DFT results

Heusler GaVMn2 by PBE -> cell volume 196.6 Å³, number of atoms in the cell 16
rubidium bisulfide (P21/m, no. 11) by HSE06 -> cell volume (Z = 2) 163.2 Å³, volume per atom 27.20 Å³
Pb3Y (Pm-3m, no. 221) by PBEsol -> cell volume 111.1 Å³, number of formula units Z 1, volume per atom 27.77 Å³
Y2BaS4 (Pnma, no. 62) by r²SCAN+rVV10 -> cell volume 713.7 Å³, number of formula units Z 4, volume per atom 25.49 Å³